Simulation summary

DFT (r2SCAN) run on trigonal Ba3CaSb2O9 [P-3m1] finished: energy offset between the first and second valence bands = 0.00 eV
DFT (r2SCAN) run on Ba3CeSn2O9 [P-3m1] finished: energy offset between the first and second valence bands = 0.00 eV
DFT (r2SCAN) run on monoclinic Ba2Ca(PO4)2 [C2/m] finished: energy offset between the first and second valence bands = 0.07 eV
DFT (r2SCAN) run on LaTiO2N [Imma] finished: energy offset between the first and second valence bands = 0.06 eV
DFT (r2SCAN) run on rhombohedral Sc2(CN2)3 [R-3c] finished: energy offset between the first and second valence bands = 0.00 eV
DFT (r2SCAN) run on hexagonal Ca2Sn3O8 (calcium tin oxide) [P6_3mc] finished: energy offset between the first and second valence bands = 0.00 eV
DFT (r2SCAN) run on Nd(HCO2)3 [R3m] finished: energy offset between the first and second valence bands = 0.00 eV
r2SCAN+rVV10 run on trigonal KNaHfCl6 (potassium sodium hafnium chloride) [P-31c] finished: energy offset between the first and second valence bands = 0.00 eV
r2SCAN+rVV10 run on monoclinic SrAgScTe3 (strontium silver scandium telluride) [C2/m] finished: energy offset between the first and second valence bands = 0.22 eV
DFT (r2SCAN) run on BaSmCuS3 [Cmcm] finished: energy offset between the first and second valence bands = 0.01 eV
r2SCAN+rVV10 run on triclinic C16H16Cl2N2O3 [P-1] finished: energy offset between the first and second valence bands = 0.03 eV
DFT (r2SCAN) run on monoclinic CsK(NO3)2 [C2/c] finished: energy offset between the first and second valence bands = 0.00 eV
DFT (r2SCAN) run on monoclinic HgWO4 (mercury tungsten oxide) [C2/c] finished: energy offset between the first and second valence bands = 0.00 eV
DFT (r2SCAN) run on Rb2Pd3ZrS6 [Fmmm] finished: energy offset between the first and second valence bands = 0.08 eV
r2SCAN+rVV10 run on monoclinic Cs2UAs2S6 [C2/m] finished: energy offset between the first and second valence bands = 0.23 eV
r2SCAN+rVV10 run on orthorhombic C4H7AsO2S2 [Fdd2] finished: energy offset between the first and second valence bands = 0.00 eV
DFT (r2SCAN) run on monoclinic Pb2Zn3(PO4)2(TeO3)2 [P2_1/c] finished: energy offset between the first and second valence bands = 0.00 eV
DFT (r2SCAN) run on orthorhombic Na3NbOF6 [P2_12_12_1] finished: energy offset between the first and second valence bands = 0.00 eV
r2SCAN+rVV10 run on monoclinic Cu2HgI2Cl2 [P2] finished: energy offset between the first and second valence bands = 0.00 eV
DFT (r2SCAN) run on tetragonal CaTiO3 finished: energy offset between the first and second valence bands = 0.00 eV
r2SCAN+rVV10 run on C14H24Cl2N4O10 [P-1] finished: energy offset between the first and second valence bands = 0.06 eV
DFT (r2SCAN) run on wolframite InTaO4 [P2/c] finished: energy offset between the first and second valence bands = 0.03 eV
r2SCAN+rVV10 run on LiAgBr2 [P3m1] finished: energy offset between the first and second valence bands = 0.00 eV
r2SCAN+rVV10 run on triclinic NaLi2SbCl8 [P-1] finished: energy offset between the first and second valence bands = 0.01 eV